Computed values

formula & symmetry & theory & cell volume (Z = 4) [Å³] \\
\hline
ScNiSn & Pnma & r²SCAN+rVV10 & 213.5 \\